{"formula": "Nb2Ni9Zn", "sg": "P4/mmm", "xc": "DFT-r2SCAN", "density of states at the Fermi energy [per eV per atom]": 0.18}
{"formula": "ScCo2SiB", "sg": "I4mm", "xc": "DFT-r2SCAN", "density of states at the Fermi energy [per eV per atom]": 0.36}
{"formula": "Sc2HfZnN", "sg": "P4/mmm", "xc": "DFT-r2SCAN", "density of states at the Fermi energy [per eV per atom]": 0.37}
{"formula": "CrRh4AgGa2", "sg": "P4/mmm", "xc": "DFT-r2SCAN", "density of states at the Fermi energy [per eV per atom]": 0.33}
{"formula": "YCoSn", "sg": "C2/m", "xc": "DFT-r2SCAN", "density of states at the Fermi energy [per eV per atom]": 0.54}
{"formula": "Dy2Co3Ge5", "sg": "C2/c", "xc": "DFT-r2SCAN", "density of states at the Fermi energy [per eV per atom]": 0.44}
{"formula": "Y2Ni15Zn2", "sg": "R-3m", "xc": "DFT-r2SCAN", "density of states at the Fermi energy [per eV per atom]": 0.83}
{"formula": "CuSeS", "sg": "P2/m", "xc": "DFT-r2SCAN", "density of states at the Fermi energy [per eV per atom]": 0.45}
{"formula": "LiTlTeSe3", "sg": "Cmcm", "xc": "r2SCAN+rVV10", "density of states at the Fermi energy [per eV per atom]": 0.14}
{"formula": "EuCuSb", "sg": "P6_3/mmc", "xc": "DFT-r2SCAN", "density of states at the Fermi energy [per eV per atom]": 0.26}
{"formula": "TiIr6Ga5", "sg": "Immm", "xc": "DFT-r2SCAN", "density of states at the Fermi energy [per eV per atom]": 0.27}
{"formula": "IrPt4Cu3", "sg": "I4/mmm", "xc": "DFT-r2SCAN", "density of states at the Fermi energy [per eV per atom]": 0.51}